DFT results

Q: What does r²SCAN+rVV10 give for CuTaW2S6 (space group P63/mcm)?
A: The mean atomic volume is 16.9 Å³/atom.

Task: estimate the r²SCAN result for Na2Fe2F13 (space group P-1).
Answer: net spin moment 0.00 μB per atom

Q: What does r²SCAN+rVV10 give for TlCuFe2S4 (space group P4122)?
A: The crystallographic density D_x is 4.62 g/cc, the ΔE vs. competing phases is 59 meV per atom and the cohesive energy E_c is 4.07 eV/atom.

Q: What does r²SCAN give for tantalum hemihydride (Ta2H) (space group C222)?
A: The formation energy is -0.15 eV/atom.
In experiments on Ta2H (phase not stated), the formation enthalpy is -32.6 kJ/mol (single crystal, 298 K).

Q: What does r²SCAN give for LiAgAl2 (space group Fm-3m)?
A: The crystallographic density D_x is 4.53 g/cc, the ΔE vs. competing phases is 64 meV per atom, the cohesive energy E_c is 3.01 eV/atom and the DOS at the Fermi level is 0.21 per eV per atom.

Q: What does GGA-PBEsol give for Pb3Ge2Te5 (space group R-3m) ((10-10) in-plane biaxial strain of +2%) (remark: doubtful: the gap is so narrow that the bands may be inverted)?
A: The electron effective mass is 0.11 mₑ.

Task: estimate the GGA-PBE result for Co (space group Fm-3m).
Answer: net spin moment 1.70 μB per atom
In the lab, Co (Fm-3m) shows a saturation moment per atom of 1.75 μB (fcc).

Task: estimate the PBEsol, harmonic result for HfBeSi (space group P63/mmc) (element: Hf).
Answer: DFT-PBEsol per-axis ⟨u²⟩^(1/2) of Hf at T = 298 K 0.055 Å